Computed values

## La3Al5O12 garnet
r2SCAN+U ΔSCF, scaled to measurement results
estimated lowest 4f→5d absorption energy of Ce³⁺: 2.35 eV